HISS gives Pb3ZnS3Te (R3m) a unit cell volume (hexagonal axes) of 693.1 Å³ and a number of formula units Z of 3. DFT-LDA predicts that ordered ScIn0.5Ga0.5O3 (P-3m1) has a unit cell volume of 117.4 Å³ and a number of atoms in the cell of 10. rVV10 predicts that C7H3F2As (P21/m) has a unit cell volume (26 atoms) of 340.3 Å³. GGA-PBE gives BeCd3O4 (Cm) a unit cell volume (Z = 2) of 224.8 Å³ and a volume per atom of 14.05 Å³. optB88-vdW gives SnPbSe2 (P63mc) (remark: doubtful: it relaxed to a cell whose proportions differ from the given one's by over 8%) a unit cell volume of 281.1 Å³ and a number of atoms in the cell of 8. PET-OMAD-S (machine-learned potential) gives IrSi2 (C2/m) a unit cell volume of 176.1 Å³, a number of atoms in the cell of 12 and a volume per atom of 14.67 Å³. GGA-PBEsol gives In3AlP4 (Cm) a unit cell volume of 383.7 Å³ and a number of formula units Z of 2. r2SCAN+SOC gives TiAu2Ga (P63/mmc) a unit cell volume (Z = 2) of 138.1 Å³. GGA-PBEsol gives Ca2AuO2Br (R-3m) a unit cell volume (hexagonal axes) of 350.1 Å³ and a number of atoms in the cell of 18. GGA-PBE gives Ge3N4 (P31c) a unit cell volume of 358.5 Å³ and a number of formula units Z of 4. PET-OMat-S (machine-learned potential) gives MnS2 (manganese disulfide) (Pnma) (remark: doubtful: it relaxed to a cell whose proportions differ from the given one's by over 8%) a unit cell volume of 209.1 Å³ and a number of formula units Z of 4. r²SCAN predicts that Cu5Sn (R32) has a unit cell volume (hexagonal axes) of 236.4 Å³ and a number of atoms in the cell of 18. r2SCAN+U predicts that Cu2Co(AsO4)2 (P-1) has a unit cell volume (13 atoms) of 154.7 Å³. GGA-PBEsol predicts that TiTa2WCo8 (P3m1) has a unit cell volume of 142.9 Å³, a number of atoms in the cell of 12 and a volume per atom of 11.91 Å³. PET-OMat-S (machine-learned potential) gives Pt4Si3Ge (Pm) a unit cell volume of 125.6 Å³ and a number of atoms in the cell of 8. r2SCAN+rVV10 predicts that Fr2RbBiCl6 (P21/c) has a unit cell volume (Z = 2) of 739.4 Å³. r²SCAN predicts that LiDyS2 (P63mc) has a unit cell volume of 164.5 Å³ and a number of atoms in the cell of 8. PET-OMAD-S+D3(BJ) (machine-learned potential) predicts that BeZn3S4 (P3m1) has a unit cell volume (Z = 1) of 139.8 Å³. MACE-MPA-0 (machine-learned potential) predicts that Cu (copper) (I4/mmm) has a unit cell volume of 24.24 Å³ and a number of atoms in the cell of 2. r2SCAN+rVV10 predicts that La4YON4 (Cm) has a unit cell volume of 346.8 Å³ and a number of atoms in the cell of 20. GGA-PBEsol gives HgInPSe (R3m) a unit cell volume (hexagonal axes) of 322.6 Å³ and a number of atoms in the cell of 12. GGA-PBE predicts that FeAlNP (P3m1) (remark: not the ground state) has a unit cell volume of 59.78 Å³ and a number of formula units Z of 1. MS2 gives Tl2Se (thallium(I) selenide) (P-3m1) a unit cell volume (3 atoms) of 91.59 Å³. r2SCAN+rVV10 gives Pb3Cd2S2Se3 (R3m) a unit cell volume (hexagonal axes, 30 atoms) of 755.6 Å³.